Calculated properties

TlPdPaSe3 (thallium palladium protactinium selenide) (Cmcm) by r²SCAN+rVV10 → average QTAIM atomic volume of Tl 28.5 Å3, average QTAIM atomic volume of Pd 19.5 Å3, average QTAIM atomic volume of Pa 19.7 Å3, average QTAIM atomic volume of Se 27.9 Å3
Co5Si2B (I4/mcm) by DFT-r2SCAN → pressure coefficient of the highest zone-center phonon frequency 3.06 cm⁻¹ per GPa, mode Grüneisen parameter of the highest-frequency zone-center phonon 1.39, pressure slope dν/dP of the highest-wavenumber Raman band 3.06 cm⁻¹ per GPa, γ_min for Γ-point modes with ω > 50 cm⁻¹ 1.36, hydrostatic bulk modulus 236 GPa, highest Γ-point phonon frequency without LO–TO splitting 517 cm-1
melt-quenched amorphous In0.62Ga0.38O1.5 by r²SCAN with HSE06's shift (remark: a learned potential made the glass) → n at 633 nm 2.069
PdSi3P4 (I-42m) by DFT-r2SCAN → Fröhlich coupling constant α for electrons 0.170, binding energy of the electron polaron 5.2 meV, conduction-band polaron mass 0.46 m_e, average longitudinal optical (LO) phonon energy 30 meV
BeCdSn2As4 (beryllium cadmium tin arsenide) (I-4), Sn vacancy, 2b (0 0 0.5), allowed μ_i giving the lowest defect E_form by r²SCAN+rVV10 with HSE06 band edges (remark: further charges may be stable) → formation energy in the +2 charge state with the Fermi level at the valence band maximum 2.10 eV, formation energy in the +1 charge state with the Fermi level at the valence band maximum 2.04 eV, formation energy in the 0 charge state with the Fermi level at the valence band maximum 1.55 eV, formation energy in the -1 charge state with the Fermi level at the valence band maximum 2.79 eV, formation energy in the -3 charge state with the Fermi level at the valence band maximum 4.96 eV
Ca5ScAu6 (Cmmm) by DFT-r2SCAN → lightness (L*) 72, colour parameter a* 15, CIE 1976 b* coordinate -2, chroma in the CIE L*a*b* colour space 15
HfNi2Si2 (hafnium nickel silicide) (I4/mmm), at p = 20 GPa by DFT-HSE06 → mean density of states in a window of roughly ±0.2 eV centred on E_F 0.331 states/eV per atom
orthorhombic CdP2, O on the P site, on the 4a site, fractional coordinates 0.01, 0.73, 0.15 by DD-RSH-CAM → (1+/1-) CTL above the VBM 1.19 eV, (1+/1-) CTL below the CBM 0.98 eV
Sr(NO3)2 (Pa-3), electrons as charge carriers by r²SCAN + SOC (remark: The electrons are so heavy that they may hop rather than move in bands, which the calculation assumes) → absolute Seebeck coefficient S(T = 300 K) at doping level N = 1e+18 cm⁻³ -822 uV/K, absolute Seebeck coefficient S(T = 300 K) at doping level N = 1e+19 cm⁻³ -623 uV/K, absolute Seebeck coefficient S(T = 300 K) at doping level N = 1e+20 cm⁻³ -424 uV/K, absolute Seebeck coefficient S(T = 300 K) at doping level N = 1e+21 cm⁻³ -223 uV/K
film of cubic ScPd3(110) on tetragonal Si3Ge(112) [diamond structure (110)] by r²SCAN+rVV10 → minimum interfacial distance 2.28 angstrom, interface dipole barrier -0.54 eV
LiCoPdO4 (lithium cobalt palladium oxide) (Imma) by r²SCAN+U shifted to the HSE06 gap → refractive index n (λ → ∞) 2.52, optical dielectric constant 6.33, n(589 nm) 2.71, long-wavelength birefringence 0.121, birefringence Δn at 589 nm 0.150, V_d 9.0
LaVAl2 (R-3m) by DFT-r2SCAN → atomic volume 21 A^3/atom
intermetallic Sc13Sn2 (P-1) by DFT-r2SCAN → EFG V_zz (Sn) -4.03 ×10²¹ V/m², electric field gradient asymmetry η at the tin nucleus 0.46
intermetallic Hf2Zr3TaCu2 (I4mm) by DFT-PBEsol → aggregate compressional wave velocity V_P 4.265 km/s, transverse wave speed c_T in a polycrystalline solid 2.110 km/s, θ_D from elastic constants 265.3 K
Bi2CoMnO6 (C2/c) by r²SCAN+U → effective mass of electrons 0.65 m_e
Ir2NiSi (iridium nickel silicide) (I4/mcm), (101) surface plane, top layer Ir, then NiSi by DFT-r2SCAN → γ_surf 2.4 J/m^2
orthorhombic SrGd2O4(001)/cubic RuSi(100) junction by r²SCAN+rVV10 with HSE06 band edges (remark: 4f levels left out) → VBM of SrGd2O4 relative to RuSi -2.56 eV, CBM of SrGd2O4 relative to RuSi 1.83 eV
Pt5Ag7 (Pm) by vdW-DF3-opt2 → D_calc 14.76 g/cm3, energy above the convex hull of competing phases 31 meV atom⁻¹, N(E_F) 0.45 per eV per atom
PbMg4Se5 (lead magnesium selenide) (Imm2), in the unit cell of PbCd4Se5 by DFT-PBEsol → min. optical phonon freq. at Γ (imag. as negative) 31.82 cm-1, orientationally averaged electronic relative permittivity ε_r,∞ 5.529, polarization-averaged long-wavelength refractive index 2.351
intermetallic Ni6GaSn (P4/mmm) by DFT-r2SCAN → elastic constant C11 274 GPa, elastic constant C12 150 GPa, elastic constant C13 156 GPa, elastic constant C33 261 GPa, elastic constant C44 118 GPa, elastic constant C66 118 GPa
In2Al4As5P (P3m1) by DFT-r2SCAN → D_calc 4.251 g/cm3, average nearest-neighbour interatomic distance 2.479 angstrom, unit-cell edge length a 4.074 angstrom, c-axis lattice parameter 20.19 angstrom, mean In-site bond distance (CN = 4) 2.579 angstrom
Li2CuP2O7 (C2/c) by DFT-r2SCAN (remark: without LO-TO splitting) → highest-frequency Γ mode without LO–TO splitting 1223 cm-1
scheelite-type PbWO4 (I4_1/a) by DFT-r2SCAN → enthalpy of formation -2.1 eV per atom; vs measured: formation enthalpy -1121 kJ/mol (tetragonal)
Tl3PaPu2Se6 (thallium protactinium plutonium selenide) (C2/m) by r²SCAN+rVV10 → saturation magnetisation μ_0M_s 0.39 T, spin polarisation P(E_F) 100 %